formula	symmetry	theory	formation energy [eV atom⁻¹]
Mg₄Rh₂GaAl	No. 187	r²SCAN	-0.50
C₁₆H₁₄CuI₂N₂O₅	No. 2	r2SCAN+rVV10	-0.27
Sn₂Ge₃	No. 12	r²SCAN	0.05
Nb2Mn3Pt4	C2/m	r²SCAN	-0.59
Cs6Te2SeS	P3	PBEsol	-1.03
Sr₃Si₂As₄	No. 15	r2SCAN+rVV10	-1.01
Sr2Ni2InSn5	Amm2	MACE-MPA-0 (machine-learned potential)	-0.43
ScTi₂Ga₄	No. 139	PBEsol	-0.57
Mg2RuSn	P63/mmc	r²SCAN	-0.18